At the r2SCAN level, BaAg(SO₄)₂ in C2/m, no. 12 shows a volume of the conventional unit cell of 362.6 Å³ and a number of formula units Z of 2.

According to r2SCAN+rVV10, Fe2P-type BaCl₂ has a volume of the conventional unit cell (9 atoms) of 259.0 Å³.

According to r2SCAN, LaFeH₃ in Pm3̄m, no. 221 has a volume of the conventional unit cell of 51.35 Å³ and a number of atoms in the cell of 5.

According to r2SCAN, rhombohedral perovskite LaAlO₃ has a volume of the conventional unit cell (hexagonal axes, 30 atoms) of 326.4 Å³.

According to PBEsol, TaTiIr10 in Pmmm has a volume of the conventional unit cell of 171.3 Å³ and a number of formula units Z of 1.

At the PET-OMAD-S+D3(BJ) (machine-learned potential) level, Mg₃N₂ in P6₃/mmc, no. 194 shows a volume of the conventional unit cell of 122.3 Å³ and a number of formula units Z of 2.

At the OFR2 level, CoIn₂ in Fm3̄m, no. 225 shows a volume of the conventional unit cell of 228.1 Å³ and a number of formula units Z of 4.

At the LDA level, body-centered cubic As shows a volume of the conventional unit cell (2 atoms) of 35.81 Å³.

At the PBEsol level, ScCuSnS₃ in Ama2, no. 40 shows a volume of the conventional unit cell of 451.2 Å³ and a number of atoms in the cell of 24.

According to r2SCAN, Sn₂GeSiO₈ in C2/m, no. 12 has a volume of the conventional unit cell of 246.9 Å³ and a number of formula units Z of 2.

According to PBEsol, SrCaNI in P3̄m1, no. 164 has a volume of the conventional unit cell (8 atoms) of 191.6 Å³ and a volume per atom of 23.95 Å³.

At the PET-OMat-S+D3(BJ) (machine-learned potential) level, Na2CdSiSe4 in I-4 (remark: doubtful: it relaxed to a cell whose proportions differ from the given one's by over 8%) shows a volume of the conventional unit cell (Z = 2) of 428.1 Å³ and a volume per atom of 26.76 Å³.

According to HSE06, Sc₅Fe₄Cu in P4/mmm, no. 123 (remark: doubtful: the cell isn't fully relaxed) has a volume of the conventional unit cell (10 atoms) of 182.0 Å³.

At the PET-OMat-S+D3(BJ) (machine-learned potential) level, PbGe₃O₈ in C2/m, no. 12 shows a volume of the conventional unit cell of 256.2 Å³, a number of formula units Z of 2 and a volume per atom of 10.68 Å³.

At the r2SCAN+D3(BJ) level, HfZrSeO₅ in Pm, no. 6 shows a volume of the conventional unit cell of 105.9 Å³ and a number of atoms in the cell of 8.

According to HSE06, CuGeAsS in R3m, no. 160 has a volume of the conventional unit cell (hexagonal axes) of 244.0 Å³ and a number of formula units Z of 3.

According to r2SCAN, Na₂Ta₄W₅H₁₁ in I4̄m2, no. 119 has a volume of the conventional unit cell (Z = 2) of 463.3 Å³.

At the GFN1-xTB (tight binding) level, Pt4SeS3 in Pm-3m shows a volume of the conventional unit cell of 139.3 Å³ and a number of atoms in the cell of 8.

At the HSE06 level, Sc₂HfGaC in P4/mmm, no. 123 shows a volume of the conventional unit cell (Z = 1) of 87.78 Å³.

According to HSE06, ZnInAsS in R3m, no. 160 has a volume of the conventional unit cell (hexagonal axes) of 293.7 Å³, a number of atoms in the cell of 12 and a volume per atom of 24.48 Å³.

At the SOGGA level, Zr₂TaSb in P4/mmm, no. 123 shows a volume of the conventional unit cell of 81.01 Å³, a number of formula units Z of 1 and a volume per atom of 20.25 Å³.

At the GAM level, LaFeO3 in R-3c (remark: doubtful) shows a volume of the conventional unit cell (hexagonal axes) of 384.4 Å³ and a number of atoms in the cell of 30.

According to SevenNet-0+D3(BJ) (machine-learned potential), Sb2Se3 in Pnma has a volume of the conventional unit cell of 521.3 Å³, a number of formula units Z of 4 and a volume per atom of 26.06 Å³.

According to r2SCAN+U, V₂Si₄O₁₃ in C2, no. 5 has a volume of the conventional unit cell of 588.2 Å³, a number of atoms in the cell of 38 and a volume per atom of 15.48 Å³.